- Fe3CoGa (space group R-3m), double counting: fixed, bands: pbesol, kelvin: 600: PBEsol+DMFT at 600 K with a fixed double counting, paramagnetic energy gap from paramagnetic DMFT 0.0 eV, largest dynamically screened local magnetic moment along a single axis in the paramagnetic phase (DMFT) 2.54 μ_B, largest equal-time local moment along one axis in DMFT 2.75 μ_B
- Fe6Zn5 (space group C2/m), u: 6.6, double counting: fixed, bands: pbesol, kelvin: 600: PBEsol+DMFT at 600 K with U = 6.6 eV and a fixed double counting, paramagnetic energy gap from paramagnetic DMFT 0.0 eV, largest dynamically screened local magnetic moment along a single axis in the paramagnetic phase (DMFT) 2.06 μ_B, largest equal-time local moment along one axis in DMFT 2.44 μ_B
- Nb16CrAl7C8 (space group P-6m2), double counting: fixed, bands: r2scan, kelvin: 600: r2SCAN+DMFT at 600 K with a fixed double counting, paramagnetic energy gap from paramagnetic DMFT 0.0 eV, largest dynamically screened local magnetic moment along a single axis in the paramagnetic phase (DMFT) 2.62 μ_B, largest equal-time local moment along one axis in DMFT 3.19 μ_B
- Ti2O3 (space group C2/c), double counting: following, kelvin: 600: r2SCAN+DMFT at 600 K, paramagnetic energy gap from paramagnetic DMFT 0.0 eV, largest dynamically screened local magnetic moment along a single axis in the paramagnetic phase (DMFT) 0.31 μ_B, largest equal-time local moment along one axis in DMFT 1.32 μ_B [measured: Ti2O3 (R-3c): band gap 0.1 eV]
- TiV4NiGa2 (space group P-4m2), double counting: fixed, bands: pbesol, kelvin: 600: PBEsol+DMFT at 600 K with a fixed double counting, paramagnetic energy gap from paramagnetic DMFT 0.0 eV, DFT+DMFT mass enhancement factor 1.31, γ per formula unit (DMFT) 26.2 mJ/(mol K²), largest dynamically screened local magnetic moment along a single axis in the paramagnetic phase (DMFT) 0.31 μ_B, largest equal-time local moment along one axis in DMFT 1.93 μ_B
- Mn2Ga3 (space group P4/m): PBEsol+DMFT at 600 K with a fixed double counting, paramagnetic energy gap from paramagnetic DMFT 0.0 eV, largest equal-time local moment along one axis in DMFT 3.16 μ_B, largest dynamically screened local magnetic moment along a single axis in the paramagnetic phase (DMFT) 2.83 μ_B
- TiTaTe4 (space group P-3m1), double counting: fixed, bands: r2scan, kelvin: 600: r2SCAN+DMFT at 600 K with a fixed double counting, paramagnetic energy gap from paramagnetic DMFT 0.0 eV, DFT+DMFT mass enhancement factor 1.10, γ per formula unit (DMFT) 9.3 mJ/(mol K²), largest dynamically screened local magnetic moment along a single axis in the paramagnetic phase (DMFT) 0.10 μ_B, largest equal-time local moment along one axis in DMFT 1.47 μ_B
- VRh2Be (space group Fm-3m), double counting: fixed, bands: pbesol, kelvin: 600: PBEsol+DMFT at 600 K with a fixed double counting, paramagnetic energy gap from paramagnetic DMFT 0.0 eV, DFT+DMFT mass enhancement factor 1.32, γ per formula unit (DMFT) 13.1 mJ/(mol K²), largest dynamically screened local magnetic moment along a single axis in the paramagnetic phase (DMFT) 0.45 μ_B, largest equal-time local moment along one axis in DMFT 1.85 μ_B
- TiMo6Mn (space group R-3m), double counting: fixed, kelvin: 600: PBEsol+DMFT at 600 K with a fixed double counting, paramagnetic energy gap from paramagnetic DMFT 0.0 eV, DFT+DMFT mass enhancement factor 1.30, γ per formula unit (DMFT) 18.3 mJ/(mol K²), largest dynamically screened local magnetic moment along a single axis in the paramagnetic phase (DMFT) 0.80 μ_B, largest equal-time local moment along one axis in DMFT 2.26 μ_B
- Co3Cu5 (space group R-3m), double counting: fixed, bands: pbesol, kelvin: 600: PBEsol+DMFT at 600 K with a fixed double counting, paramagnetic energy gap from paramagnetic DMFT 0.0 eV, DFT+DMFT mass enhancement factor 2.08, γ per formula unit (DMFT) 56.9 mJ/(mol K²), largest dynamically screened local magnetic moment along a single axis in the paramagnetic phase (DMFT) 0.82 μ_B, largest equal-time local moment along one axis in DMFT 1.62 μ_B
- FeNi7 (space group Fm-3m): PBEsol+DMFT at 600 K with a fixed double counting, paramagnetic energy gap from paramagnetic DMFT 0.0 eV, largest equal-time local moment along one axis in DMFT 2.86 μ_B, largest dynamically screened local magnetic moment along a single axis in the paramagnetic phase (DMFT) 2.65 μ_B
- Sc3Fe2Ge3 (space group Cmcm), double counting: fixed, bands: r2scan, kelvin: 600: r2SCAN+DMFT at 600 K with a fixed double counting, paramagnetic energy gap from paramagnetic DMFT 0.0 eV, DFT+DMFT mass enhancement factor 1.49, γ per formula unit (DMFT) 16.5 mJ/(mol K²), largest dynamically screened local magnetic moment along a single axis in the paramagnetic phase (DMFT) 0.54 μ_B, largest equal-time local moment along one axis in DMFT 1.88 μ_B